Simulation summary

Li3AlGeO5 (space group Cm); r2SCAN+rVV10; unit cell volume (20 atoms) 160.4 Å³
monoclinic Lu2O3 (space group C2/m); LC-ωPBE; conventional cell volume (Z = 6) 387.8 Å³; volume per atom 12.93 Å³
Y3SeS2 (space group P-3m1); r2SCAN+SOC; volume of the conventional unit cell 132.1 Å³; number of atoms in the cell 6; volume per atom 22.01 Å³
TiTa3Co8 (space group P-4m2); PET-OMat-S (machine-learned potential); conventional cell volume 150.2 Å³; number of atoms in the cell 12